Calculations on Er on Ca's site in Ca2HfZrO6 [P21/c] (in the growth that favours it most) with r²SCAN with HSE06 band edges (remark: further charges may be stable) yield an E_f(q = +1, EF = E_VBM) of -4.30 eV and an E_f(q = 0, EF = E_VBM) of 1.21 eV.